K2FeIO6 in R-3m was studied in r²SCAN+U, where its density equals 4.41 g/cm³.